First-principles data

Formula; Symmetry; Case; Theory; Remark; Result; experiment
Hf2SnSSe5; P3m1, trigonal; -; r2SCAN+D3(BJ); -; wavenumber of the lowest-lying optical phonon at the Brillouin zone centre (negative if imaginary) 17.44 1/cm; -
BaCrMoO6; Cm, monoclinic; -; MACE-MPA-0 (machine-learned potential); doubtful: it relaxed to a cell whose proportions differ from the given one's by over 8%; wavenumber of the lowest-lying optical phonon at the Brillouin zone centre (negative if imaginary) 55.21 1/cm; -
SnPbGe4S2Te4; Cm, monoclinic; (001)-plane biaxial strain: +3%, cell clamped out of plane; r²SCAN; -; wavenumber of the lowest-lying optical phonon at the Brillouin zone centre (negative if imaginary) 32.65 1/cm; -
LaNiSb; F-43m, cubic; -; GGA-PBEsol; -; "wavenumber of the lowest-lying optical phonon at the Brillouin zone centre (negative if imaginary) 123.3 1/cm; signed birefringence (n_ε − n_ω) 0.000"; -
SiCl4; I-42m, tetragonal; -; r2SCAN+D3(BJ); -; wavenumber of the lowest-lying optical phonon at the Brillouin zone centre (negative if imaginary) 58.09 1/cm; -
Zn2ScAl3O8; R-3m; -; r²SCAN; -; wavenumber of the lowest-lying optical phonon at the Brillouin zone centre (negative if imaginary) 171.7 1/cm; -
Mg2In3GaO8; R-3m, rhombohedral; ε_biax = -3.6% in the (11-20) plane; r2SCAN+D4; -; "wavenumber of the lowest-lying optical phonon at the Brillouin zone centre (negative if imaginary) 82.33 1/cm; mean clamped-ion dielectric constant 3.598; orientationally averaged refractive index in the long-wavelength limit 1.897"; -
AgAuSn8; C222, orthorhombic; -; r²SCAN; -; wavenumber of the lowest-lying optical phonon at the Brillouin zone centre (negative if imaginary) 26.63 1/cm; -
NiCuP2; P-3m1, trigonal; -; LDA; -; wavenumber of the lowest-lying optical phonon at the Brillouin zone centre (negative if imaginary) 92.86 1/cm; -
IrCu5; P4/mmm; -; GGA-PBEsol; -; wavenumber of the lowest-lying optical phonon at the Brillouin zone centre (negative if imaginary) 79.05 1/cm; -
AgCuZnPbSe4; I-4, tetragonal; -; PET-OMat-S (machine-learned potential); -; wavenumber of the lowest-lying optical phonon at the Brillouin zone centre (negative if imaginary) 44.57 1/cm; -
Sc2CuAgSe4; Cm; at 3 GPa; r²SCAN; -; wavenumber of the lowest-lying optical phonon at the Brillouin zone centre (negative if imaginary) 57.63 1/cm; -
Heusler FeCo2Ge; Fm-3m, cubic; ε_[110] = +2.4%, uniaxial; GGA-PBEsol; -; wavenumber of the lowest-lying optical phonon at the Brillouin zone centre (negative if imaginary) 175.7 1/cm; -
Pt2CuZn; P4/mmm, tetragonal; -; GGA-PBEsol; -; "wavenumber of the lowest-lying optical phonon at the Brillouin zone centre (negative if imaginary) 103.0 1/cm; ρ_ph(300 K) in the ab plane 5.663 μΩ·cm; c-axis electron-phonon resistivity at 300 K 4.342 μΩ·cm; electron-phonon coupling constant λ 0.191; electron mean free path λ (300 K) 20.79 nm"; -
TiNbTa4; F-43m, cubic; with the lattice vectors of TiNbCr4; GGA-PBEsol; -; wavenumber of the lowest-lying optical phonon at the Brillouin zone centre (negative if imaginary) 34.76 1/cm; -
Ta3HfV2C6; P4mm, tetragonal; -; GGA-PBEsol; -; wavenumber of the lowest-lying optical phonon at the Brillouin zone centre (negative if imaginary) 84.20 1/cm; -
Ta5Rh; P4/mmm, tetragonal; ε_biax = -1% in the (001) plane; PET-OMat-S (machine-learned potential); -; wavenumber of the lowest-lying optical phonon at the Brillouin zone centre (negative if imaginary) 68.30 1/cm; -
Ca2HfS4; I4/mmm; -; GGA-PBEsol; -; wavenumber of the lowest-lying optical phonon at the Brillouin zone centre (negative if imaginary) -108.4 1/cm; -
tetradymite-type Bi2Se2Te; -; ε_biax = +1.5% in the (0001) plane; GFN1-xTB (tight binding); -; wavenumber of the lowest-lying optical phonon at the Brillouin zone centre (negative if imaginary) 50.69 1/cm; -
CuAg2C3N3S3; Cm, monoclinic; -; r²SCAN; -; "wavenumber of the lowest-lying optical phonon at the Brillouin zone centre (negative if imaginary) 31.82 1/cm; mean clamped-ion dielectric constant 3.741; orientationally averaged refractive index in the long-wavelength limit 1.934"; -
CuIn2AsSe2; I-4m2, tetragonal; -; SOGGA; -; wavenumber of the lowest-lying optical phonon at the Brillouin zone centre (negative if imaginary) 43.69 1/cm; -
MoTaO4; P-42_1m, tetragonal; -; GGA-PBEsol; -; wavenumber of the lowest-lying optical phonon at the Brillouin zone centre (negative if imaginary) 105.2 1/cm; -
monoclinic HfO2; -; -; r²SCAN; -; "wavenumber of the lowest-lying optical phonon at the Brillouin zone centre (negative if imaginary) 116.1 1/cm; orientation-averaged phonon thermal conductivity at 300 K 12.71 W m⁻¹ K⁻¹; direction-averaged lattice contribution to the thermal conductivity at 300 K with every element isotopically pure 12.76 W m⁻¹ K⁻¹"; thermal conductivity = 1.14 W/(m K) (monoclinic)
V2ZrN; Cmmm, orthorhombic; -; MACE-MPA-0 (machine-learned potential); -; wavenumber of the lowest-lying optical phonon at the Brillouin zone centre (negative if imaginary) 133.7 1/cm; -
ordered YSe0.75S0.25; Pm-3m, cubic; -; PET-OMAD-S (machine-learned potential); -; wavenumber of the lowest-lying optical phonon at the Brillouin zone centre (negative if imaginary) 60.22 1/cm; -
SbTeCl; C2/m, monoclinic; with the lattice vectors of SbSeCl; r2SCAN+D3(BJ); -; wavenumber of the lowest-lying optical phonon at the Brillouin zone centre (negative if imaginary) 45.18 1/cm; -
SrLaCo2N2; P-4m2, tetragonal; with the lattice vectors of SrLaRh2N2; GGA-PBEsol; -; wavenumber of the lowest-lying optical phonon at the Brillouin zone centre (negative if imaginary) 83.97 1/cm; -
LaAlSe2; P21; -; PBE0; -; wavenumber of the lowest-lying optical phonon at the Brillouin zone centre (negative if imaginary) 78.50 1/cm; -
TiMoCu; P4/nmm, tetragonal; -; PET-OMat-S (machine-learned potential); -; wavenumber of the lowest-lying optical phonon at the Brillouin zone centre (negative if imaginary) 112.4 1/cm; -
Ag2CdSiSeTe3; Cm, monoclinic; -; HISS; -; wavenumber of the lowest-lying optical phonon at the Brillouin zone centre (negative if imaginary) 34.94 1/cm; -
ZnMg3S3Se; R3m, rhombohedral; ε_biax = +1% in the (11-20) plane; GGA-PBEsol; -; "wavenumber of the lowest-lying optical phonon at the Brillouin zone centre (negative if imaginary) 39.88 1/cm; mean clamped-ion dielectric constant 4.789; orientationally averaged refractive index in the long-wavelength limit 2.188"; -
InSnSb; P3m1, trigonal; -; r²SCAN; -; wavenumber of the lowest-lying optical phonon at the Brillouin zone centre (negative if imaginary) 75.89 1/cm; -